We ran r²SCAN on Mg3Au2Ga [P4/mmm] and found that its CIE 1976 lightness is 95, its redness (a*) is -2, its CIELAB yellow-blue coordinate b* is 5 and its metric chroma C*_ab is 5.
When Mg5Ga4 [C2/m] is calculated with r²SCAN, the CIE 1976 lightness is 86, the redness (a*) is -3, the CIELAB yellow-blue coordinate b* is -5 and the metric chroma C*_ab is 6.